Computed values

crystal & space group & system & method & remark & energy relative to the P-31m ordering with 67% unlike pairs [meV per atom] \\
\hline
AuPd2Te6 & No. 162 & P-31m order with 33% unlike pairs & OFR2 & doubtful: it includes the strain energy of another functional's geometry & 6.189 \\